r2SCAN gives the Zn$_3$Ba$_2$Si (0 1 1) surface [Fmmm] a surface energy of 0.7 J m⁻².